{"formula": "tetragonal ZrO2(100) on an AlInAs2(100) [zincblende (110)] substrate", "xc": "r²SCAN+rVV10", "work of separation [J/m²]": 1.20, "shortest distance across [Å]": 1.72, "interface dipole [eV]": -2.50}
{"formula": "Ga3 Sr3 Zn8", "sg": "C2/m, #12", "xc": "r2SCAN", "interband ε2 (3 eV)": 11, "interband ε2 (5 eV)": 4.4}
{"formula": "Be2 S2 Se1 Zn1", "sg": "Cmc21, #36", "xc": "r²SCAN+rVV10", "shear modulus [GPa]": 51, "Young's modulus [GPa]": 128}
{"formula": "ThAsTe", "sg": "P4/nmm", "xc": "r²SCAN+rVV10", "colour CIELAB (L*)": 64, "colour CIELAB (a*)": 0.00, "colour CIELAB (b*)": -8, "colour CIELAB (C*)": 8}
{"formula": "Ge4 Ti5", "sg": "Pnma, #62", "xc": "r2SCAN", "states at the Fermi level [per eV per atom]": 0.52}
{"formula": "rutile VO2", "sg": "P42/mnm, #136", "xc": "PBEsol", "density of states within about 0.2 eV of the Fermi level [states/eV per atom]": 0.507, "spin polarisation near the Fermi level [%]": 81.71, "largest spin moment on one atom [μB]": 0.861}
{"formula": "Fe1 Ga3 La4 O12", "sg": "P-1, #2", "case": "temperature: 600 K", "xc": "r²SCAN+U", "median free path (heat carriers) [nm]": 16, "median speed (heat carriers) [km/s]": 3.0, "median lifetime (heat carriers) [ps]": 5.2}
{"formula": "Co6Cu2AgAl6", "sg": "Fmmm", "xc": "PBEsol", "volume [Å³/atom]": 12.3}
{"formula": "TaMoCo4", "sg": "F-43m", "xc": "r2SCAN", "Curie temperature [K]": 1230, "mean field temperature [K]": 1590, "Curie Weiss temperature [K]": 1590, "magnon bandwidth [meV]": 607}
{"formula": "B1 Pd3 Zn1", "sg": "Cmmm, #65", "xc": "r2SCAN", "electrons per atom (filled shells, Pd 4d)": 9.3, "band centre from the Fermi level (filled shells, Pd 4d) [eV]": -3.56, "electrons per atom (filled shells, Zn 3d)": 10, "band centre from the Fermi level (filled shells, Zn 3d) [eV]": -7.35, "electrons per atom (filled shells, B 2p)": 2.4, "band centre from the Fermi level (filled shells, B 2p) [eV]": -4.96}
{"formula": "R-3c LaAlO3(10-14) on P21/m HfS3(001)", "xc": "r²SCAN+rVV10 with HSE06 band edges", "valence offset (film less substrate) [eV]": -1.06, "conduction offset (film less substrate) [eV]": 2.24}
{"formula": "Ca3Lu4O9", "sg": "R32", "xc": "PBEsol", "lowest optical phonon at the zone centre (negative if imaginary) [cm⁻¹]": -86.23, "mean electronic relative permittivity": 4.089, "long-wavelength refractive index (mean over directions)": 2.022, "birefringence (extraordinary less ordinary index)": 0.030}
{"formula": "Ca1 O6 V2", "sg": "C2/m, #12", "case": "geometry: r2SCAN", "xc": "LC-ωPBE", "computed band gap [eV]": 10.15}
{"formula": "Ca12 Fe14 O33", "sg": "I-4, #82", "xc": "a learned potential, on a structure that the potential relaxed and DFT didn't", "volume by a learned potential, on a structure that it relaxed and DFT didn't [Å³ per atom]": 15.88, "formation energy by a learned potential, on a structure that it relaxed and DFT didn't [eV per atom]": -2.322, "energy above rivals by a learned potential, on a structure that it relaxed and DFT didn't [meV per atom]": 101}
{"formula": "Ba2 Ni1 Ru1 Te6", "sg": "P2/m, #10", "xc": "r2SCAN", "formation energy [eV/atom]": -0.96}
{"formula": "Al2 As3 Ga2 Sb1", "sg": "C2, #5", "xc": "PET-OMAD-S (machine-learned potential)", "lowest optical phonon at the zone centre (negative if imaginary) [cm⁻¹]": 73.85}